tetragonal Zn2HgCdS4 in I-4 by LDA -> alloy formation enthalpy from the I-42d parent compounds HgZnS2 and CdZnS2 -0.117 meV per atom